PET-OMat-S (machine-learned potential) run on Mg2TiO4 (space group #55), Mg_Ti (q = 0), 28-atom cell, μi = μi(pure element) finished: formation enthalpy = 6.25 eV
HSE run on VMo4Ge3 (space group #15), Mo_V (q = 0), 32-atom cell, μi = μi(pure element) (remark: doubtful: it includes the strain energy of another functional's geometry) finished: formation enthalpy = 0.64 eV
PET-OMat-S (machine-learned potential) run on Sr3Rh8B6 (space group Fmmm), neutral Rh vacancy (site 2 of 3), 34-atom cell, from the pure elements finished: formation enthalpy = 2.57 eV
r2SCAN+SOC run on La2Rh4AgAs3 (space group P-4m2), neutral Rh vacancy (site 1 of 3), 30-atom cell, from the pure elements (remark: doubtful: it includes the strain energy of another functional's geometry) finished: formation enthalpy = 1.25 eV
GGA-PBEsol run on YScTe (space group #129), V_Sc (q = 0), 24-atom cell, μi = μi(pure element) finished: formation enthalpy = 0.47 eV
GGA-PBEsol run on InGa3Sb4 (space group #6), V_Sb (q = 0) (site 2 of 4), 32-atom cell, μi = μi(pure element) (remark: doubtful) finished: formation enthalpy = 2.17 eV
HSE run on Al2B4N5As (space group Cm), neutral Al vacancy (site 1 of 2), 24-atom cell, from the pure elements (remark: doubtful: it includes the strain energy of another functional's geometry) finished: formation enthalpy = 4.92 eV
r2SCAN+rVV10 run on AgInTe2 (space group #122), V_Ag (q = 0), at the Ag-rich extreme finished: formation enthalpy = 0.43 eV
r²SCAN run on CaFeIrSi2 (space group #119), V_Si (q = 0), at the Si-rich extreme finished: formation enthalpy = 2.77 eV
r²SCAN run on Mn2PtNi9 (space group #65), C_i (q = 0), 24-atom cell, μi = μi(pure element) (remark: doubtful: it includes the strain energy of another functional's geometry) finished: formation enthalpy = 0.97 eV
HSE run on Hf3Co2NiSi3 (space group P3m1), neutral Si interstitial, 36-atom cell, from the pure elements (remark: doubtful: it includes the strain energy of another functional's geometry) finished: formation enthalpy = -0.98 eV
r2SCAN+D3(BJ) run on Ba3Mg2Cu2Sb4 (space group P-3m1), neutral Ba vacancy (9-fold site), 44-atom cell, from the pure elements finished: formation enthalpy = 4.53 eV
BEEF-vdW run on RuPtZnAl (space group #216), Zn_Ru (q = 0), 32-atom cell, μi = μi(pure element) (remark: doubtful: it includes the strain energy of another functional's geometry) finished: formation enthalpy = 0.54 eV
r²SCAN run on Ca5Au2 (space group #15), V_Ca (q = 0), 8f site at (0.22, 0.08, 0.32), Ca-rich conditions finished: formation enthalpy = 1.43 eV
SevenNet-l3i5+D3(BJ) (machine-learned potential) run on MgPt3O8 (space group #166), Cu_i (q = 0), 48-atom cell, μi = μi(pure element) finished: formation enthalpy = -1.17 eV
WC run on Ca6VO8 (space group #139), Vac_O (q = 0) (5-fold site), 30-atom cell, μi = μi(pure element) (remark: doubtful: it includes the strain energy of another functional's geometry) finished: formation enthalpy = 6.14 eV
HSE06+D3(BJ) run on Hf5Se7Te3 (space group #156), V_Te (q = 0) (site 1 of 3), 45-atom cell, μi = μi(pure element) (remark: doubtful: it includes the strain energy of another functional's geometry) finished: formation enthalpy = 3.63 eV
LDA run on Hg2Zn2Se3Te (space group #115), H_i (q = 0), 32-atom cell, μi = μi(pure element) (remark: doubtful: it includes the strain energy of another functional's geometry) finished: formation enthalpy = 1.03 eV
HSE06+D3(BJ) run on Hf3TiS4Se4 (space group P-3m1), neutral Ti interstitial, 36-atom cell, from the pure elements (remark: doubtful: it includes the strain energy of another functional's geometry) finished: formation enthalpy = -0.93 eV
PET-OMat-S (machine-learned potential) run on CoNi2InSb (space group #187), Ni_Sb (q = 0), 30-atom cell, μi = μi(pure element) finished: formation enthalpy = 1.73 eV
HSE run on Mg4La2PtAg (space group #38), V_Ag (q = 0), 32-atom cell, μi = μi(pure element) (remark: doubtful: it includes the strain energy of another functional's geometry) finished: formation enthalpy = 1.03 eV
r²SCAN run on Mg2Sc3Ag3 (space group #12), V_Sc (q = 0) (next to 8 Ag and 6 Sc), 32-atom cell, μi = μi(pure element) finished: formation enthalpy = 1.60 eV
BEEF-vdW run on RhCo2Ni3Al6 (space group #123), V_Co (q = 0), 48-atom cell, μi = μi(pure element) (remark: doubtful: it includes the strain energy of another functional's geometry) finished: formation enthalpy = 1.20 eV
r²SCAN run on V5Ge3B (space group #193), Vac_V (q = 0), Wyckoff 4d, x = 1/3, y = 2/3, z = 0, vanadium-rich growth finished: formation enthalpy = 1.48 eV